Calculated properties

CrV2O5 (Cc) by r2SCAN+U -> site moments (Cr) 2.43 μB
monoclinic Ni<sub>8</sub>RuRh<sub>2</sub> (C2/m) by r²SCAN -> site moments (Ru) 1.40 μB, site moments (Rh) 0.82 μB
B2 MnNi by r²SCAN -> site moments (Mn) 3.78 μB, site moments (Ni) 1.02 μB; vs experiment: MnNi (P4/mmm): ordered moment 4 μB (for Mn, neutron diffraction)
triclinic Li<sub>2</sub>CaPuCl<sub>8</sub> (P-1) by r2SCAN+rVV10 -> site moments (Pu) 3.84 μB
hexagonal Sc<sub>6</sub>IrAs<sub>2</sub> (P-62m) by r²SCAN -> site moments (Ir) 0.10 μB
monoclinic La<sub>2</sub>AmO<sub>5</sub> (C2/c) by r²SCAN -> site moments (Am) 4.54 μB
orthorhombic Y<sub>3</sub>AgC (Pnma) by r²SCAN -> site moments (C) -0.05 μB
trigonal CsRbNpCl<sub>6</sub> (P-31c) by r2SCAN+U -> site moments (Np) 2.88 μB
monoclinic Rb<sub>2</sub>AcPuS<sub>4</sub> (P2/m) by r2SCAN+rVV10 -> site moments (Pu) 4.77 μB
tetragonal Sr<sub>4</sub>MnP<sub>4</sub> (P4<sub>2</sub>/nmc) by r2SCAN+rVV10 -> site moments (Mn) 3.05 μB, site moments (P) -0.09 μB
trigonal TlBiCoCl<sub>6</sub> (P312) by r2SCAN+U+rVV10 -> site moments (Co) 2.69 μB, site moments (Cl) 0.03 μB
triclinic SrMnNpO<sub>5</sub> (P-1) by r2SCAN+U -> site moments (Mn) 3.93 μB
tetragonal TaFeRh<sub>2</sub> (P4/mmm) by r²SCAN -> site moments (Ta) -0.29 μB, site moments (Fe) 2.87 μB, site moments (Rh) 0.20 μB
Fe2Al (Cmcm) by r²SCAN -> site moments (Al) -0.11 μB
tetragonal Sc<sub>4</sub>In (I4/m) by r²SCAN -> site moments (Sc) 0.43 μB, site moments (In) -0.04 μB
tetragonal Ni<sub>2</sub>CuAgN (P4/mmm) by r²SCAN -> site moments (Ni) 0.12 μB
hexagonal TiCrAs (P-62m) by r²SCAN -> site moments (Ti) -0.55 μB, site moments (Cr) 2.55 μB
tetragonal Ni<sub>6</sub>PdAl (P4/mmm) by r²SCAN -> site moments (Pd) 0.21 μB, site moments (Al) -0.04 μB